First-principles data

Compound  Symmetry  Theory  Remark  Result
PtTa2S5  Cmcm, orthorhombic  r²SCAN+rVV10  -  states at the Fermi level per eV per atom of its element (Pt 5d) 0.13; states at the Fermi level per eV per atom of its element (Ta 5d) 0.21; states at the Fermi level per eV per atom of its element (S 3p) 0.044
ordered Sr0.25Ca0.75F2  Pm-3m, cubic  DFT (r2SCAN)  -  isochoric specific heat at 298 K 0.734 J/(g K)
NpDy2K2Se6  C2/m, monoclinic  r²SCAN+rVV10  -  electrons per atom (filled shells, Se 4p) 4.7; band centre from the valence band top (filled shells, Se 4p) -1.52 eV
Ru4Y2Ge3P  P4mm, tetragonal  DFT (r2SCAN)  metallic, and in good metals electrons carry most of the heat  bulk over shear modulus 1.95; longitudinal sound speed 5.63 km/s; transverse sound speed 3.10 km/s; mean sound speed 3.46 km/s; Debye temperature 400 K; minimum lattice thermal conductivity 0.99 W/(m K)